Calculated properties

Calculations on Pd3Si2 [R-3m] with r²SCAN yield a cell volume (hexagonal axes) of 214.8 Å³ and a number of atoms in the cell of 15.